First-principles data

Eu₂SBr₂ in #166 by r²SCAN+rVV10 -> effective density of states in the valence band at 300 K 4.6e+20 cm^-3, VB1–VB2 splitting in the spin channel of the VBM 0.00 eV
huntite-type TbCr₃(BO₃)₄ by r²SCAN+U -> effective density of states in the valence band at 300 K 1.4e+20 cm^-3, VB1–VB2 splitting in the spin channel of the VBM 0.05 eV, energy offset to the valence-band maximum of the other spin channel 0.98 eV
KCeBr₃ in #12 by r²SCAN+U -> effective density of states in the valence band at 300 K 1.7e+20 cm^-3, VB1–VB2 splitting in the spin channel of the VBM 0.04 eV
Na₂Cu(NO₃)₄ in #14 by r2SCAN -> effective density of states in the valence band at 300 K 7.4e+20 cm^-3, VB1–VB2 splitting in the spin channel of the VBM 0.00 eV, energy offset to the valence-band maximum of the other spin channel 0.38 eV
Mn₂ZrS₄ in #91 by r2SCAN -> effective density of states in the valence band at 300 K 1.6e+19 cm^-3, VB1–VB2 splitting in the spin channel of the VBM 0.00 eV, energy offset to the valence-band maximum of the other spin channel 0.41 eV
Mn4FeO8 in C2/m by r²SCAN+U -> effective density of states in the valence band at 300 K 2.1e+19 cm^-3, VB1–VB2 splitting in the spin channel of the VBM 1.80 eV, energy offset to the valence-band maximum of the other spin channel 1.02 eV
CdCrPuO6 in P-31c by r2SCAN -> effective density of states in the valence band at 300 K 1.2e+20 cm^-3, VB1–VB2 splitting in the spin channel of the VBM 0.00 eV, energy offset to the valence-band maximum of the other spin channel 1.29 eV
Li₂MnF₄ in #95 by r²SCAN+U -> effective density of states in the valence band at 300 K 1.3e+21 cm^-3, VB1–VB2 splitting in the spin channel of the VBM 0.00 eV
TlTi₂Br₆ in #12 by r²SCAN+U+rVV10 -> effective density of states in the valence band at 300 K 2.3e+20 cm^-3, VB1–VB2 splitting in the spin channel of the VBM 0.40 eV, energy offset to the valence-band maximum of the other spin channel 1.57 eV
CsKNpCl₆ in #163 by r²SCAN+rVV10 -> effective density of states in the valence band at 300 K 1.3e+21 cm^-3, VB1–VB2 splitting in the spin channel of the VBM 0.00 eV, energy offset to the valence-band maximum of the other spin channel 0.98 eV
K₂MnU₃O₁₁ in #167 by r²SCAN+U -> effective density of states in the valence band at 300 K 1.6e+20 cm^-3, VB1–VB2 splitting in the spin channel of the VBM 0.00 eV, energy offset to the valence-band maximum of the other spin channel 0.45 eV
KScPuBr6 in P-31c by r²SCAN+rVV10 -> effective density of states in the valence band at 300 K 1.4e+21 cm^-3, VB1–VB2 splitting in the spin channel of the VBM 0.00 eV